Calculated properties

HSE06 with spin–orbit coupling gives free holes in Na3VO3S (R3c) (remark: The holes are so heavy that they may hop rather than move in bands, which the calculation assumes) a Seebeck coefficient at 900 K (doping 1e+18 per cm³) of 851 μV/K, a Seebeck coefficient at 900 K (doping 1e+19 per cm³) of 652 μV/K, a Seebeck coefficient at 900 K (doping 1e+20 per cm³) of 454 μV/K and a Seebeck coefficient at 900 K (doping 1e+21 per cm³) of 254 μV/K.

DFT-PBEsol predicts that U4Os7Si6 (Im-3m) has a PBEsol gap of the bands other than f, at the valence in the Hubbard-I limit of 0.0 eV.

DFT-r2SCAN gives Zn2SnGeN4 (Pmn21) an elastic constant (C44) of 69.5 GPa, an elastic constant (C55) of 71.6 GPa and an elastic constant (C66) of 81.7 GPa.

DFT-r2SCAN predicts that Ir8In (I4/mmm) has a mean Bader charge (Ir) of -0.13 e and a mean Bader charge (In) of 1.00 e.

r2SCAN with spin–orbit coupling predicts that Co2Ni5Pd4 (C2/m) has an orbital moments (spins along b, Co) of 0.085 μB.

DFT-r2SCAN gives Co5Ga (C2/m) a volume of 11.3 Å³ per atom.

DFT-r2SCAN gives La3Ni4As4 (Immm) a states at the Fermi level of 0.44 per eV per atom.

r2SCAN+rVV10 gives Am5S6 (C2/m) a magnetisation of 1.37 T and a spin polarisation at Fermi level of 100 %.

DFT-PBEsol predicts that Al2GaAs3 (R3) has an elastic constant C13 of 34.05 GPa, an elastic constant C33 of 149.5 GPa, an elastic constant C44 of 32.04 GPa, a Poisson's ratio (Hill average) of 0.266, a Vickers hardness (empirical estimate) of 5.951 GPa and a longitudinal speed of sound in a polycrystal of 5.407 km/s.

HSE03 gives Mg2Cd3S3Se2 (R3m) a calculated smallest direct gap of 1.744 eV.

r2SCAN+rVV10 gives PbBrCl5 (C2/c) a field gradient Vzz (Pb) of 1.33 ×10²¹ V/m², a field gradient's asymmetry (Pb) of 0.93, a field gradient Vzz (Br) of 126 ×10²¹ V/m², a field gradient's asymmetry (Br) of 0.03, a quadrupole coupling size (Br) of 940 MHz and a highest NQR line (Br) of 470 MHz.

DFT-r2SCAN predicts that Na2Fe2Ru2O9 (P-3c1) has a net moment of 0.00 μB per atom.

DFT-r2SCAN gives Y5RuRh2 (Pbam) a nearest neighbours (Y–Ru) of 2.71 Å and a nearest neighbours (Y–Rh) of 2.89 Å.

DFT-HSE06 predicts that a vacancy on the N site (V(N)) in a-SiNO (atomic ratio Si:N:O = 36.4:18.2:45.5) (mean of the individual site values, EF at the valence band top, Δμ = 0 relative to the N2 molecule) (remark: this method failed its lab check in oxides; a learned potential made the glass; HSE06 spreads holes too much in silica; a lower structure may be missing) has a formation energy (charge +2) of 0.88 eV, a formation energy (charge +1) of 0.85 eV, a formation energy (charge 0) of 3.62 eV and a formation energy (charge -1) of 6.83 eV.

DFT-PBEsol gives Mn2OSe (Fdd2) (remark: doubtful: it relaxed to a cell whose proportions differ from the given one's by over 8%) a net moment of 0.00 μB per atom.

DFT-r2SCAN predicts that ZrIr2Si2 (I4/mmm) has a mean interband ε2 from 800 to 2500 nm of 24.